According to rSCAN, MgCdS2 [P3m1] has a unit cell volume of 95.74 Å³ and a number of atoms in the cell of 4.
According to vdW-DF-cx, SnZnO₂ [P2₁/m, no. 11] has a unit cell volume of 122.4 Å³ and a number of formula units Z of 2.
According to PBEsol, LaZnSi [P-6m2] has a unit cell volume of 65.28 Å³, a number of atoms in the cell of 3 and a volume per atom of 21.76 Å³.
According to r2SCAN, SiGeO₄ [Cc, no. 9] has a unit cell volume of 372.4 Å³ and a number of formula units Z of 4.
At the PBE level, BAl₂N₃ [Immm, no. 71] shows a unit cell volume of 90.30 Å³ and a number of formula units Z of 2.
At the PBEsol level, B2 FeCo [Pm-3m] shows a unit cell volume of 21.99 Å³ and a number of formula units Z of 1.
According to r2SCAN, RuIr2Co2 [R-3m] has a unit cell volume (hexagonal axes) of 195.8 Å³, a number of atoms in the cell of 15 and a volume per atom of 13.05 Å³.
According to LDA, hcp Ag [P63/mmc] has a unit cell volume (2 atoms) of 32.13 Å³.
At the LDA level, ordered MgSe₀.₅S₀.₅ [P4/mmm, no. 123] shows a unit cell volume of 74.93 Å³ and a number of atoms in the cell of 4.
According to PET-OMat-S (machine-learned potential), La4Pt [P2/m] has a unit cell volume (5 atoms) of 178.5 Å³.
At the MACE-MPA-0 (machine-learned potential) level, AlFeMnW [F4̄3m, no. 216] shows a unit cell volume (Z = 4) of 203.6 Å³.
At the PBEsol level, ordered Mg₀.₇₅Cd₀.₂₅S [C2/m, no. 12] (remark: doubtful: it relaxed to a cell whose proportions differ from the given one's by over 8%) shows a unit cell volume of 288.3 Å³, a number of atoms in the cell of 16 and a volume per atom of 18.02 Å³.